We ran r²SCAN on KNaLiP7 [P2_12_12_1] and found that its V/N is 24.4 A^3/atom. We ran r²SCAN on ordered In2SnTe0.5S0.5 [I-4] and found that its softest optical mode frequency at q = 0 (negative if unstable) is 39.08 cm-1. When TiNi6Cu [P4/mmm] is calculated with r2SCAN + spin-orbit coupling, the magnetocrystalline anisotropy constant is 0.12 MJ/m³, the magnetocrystalline energy is 0.011 meV per magnetic atom, the magnetocrystalline anisotropy field μ₀H_A is 1.2 T, the hardness parameter κ is 1.55, the theoretical maximum energy product is 13 kJ/m³ and the total spin magnetisation (μ₀M_spin) is 0.25 T. When V(SO4)2 [C2/m] is calculated with r2SCAN+U+rVV10, the principal component of the electric field gradient at the vanadium site is 7.89 ×10²¹ V/m², the V-site field-gradient asymmetry parameter is 0.31, the modulus of the vanadium nuclear quadrupole coupling e²Qq/h is 9.92 MHz, the highest V NQR frequency is 2.10 MHz, the principal component of the electric field gradient at the sulfur site is -5.54 ×10²¹ V/m² and the S-site field-gradient asymmetry parameter is 0.28.